First-principles data

At the r²SCAN level, Li3Mg2PdO6 in C2/m shows a volume per atom of 9 Å³ per atom.
At the r²SCAN level, GdNbO4 in I41/amd shows a volume per atom of 15 Å³ per atom.
According to rigid-ion Morse (force field), ordered Mg0.6Zn0.4O in Immm has a volume per atom of 9 Å³ per atom.
According to r²SCAN, Ti3P in I-4 has a volume per atom of 15 Å³ per atom.
At the HSE06 level, Na2ZnSnSe4 in I-42m shows a volume per atom of 24 Å³ per atom.
According to r²SCAN, CdGaSbS in R3m ((11-20) in-plane biaxial strain of -1.6%) has a volume per atom of 27 Å³ per atom.
At the r2SCANh level, ScAl15Si8Se8 in C2 shows a volume per atom of 24 Å³ per atom.
According to r²SCAN, BaAg2SiSe4 in I-42m has a volume per atom of 26 Å³ per atom.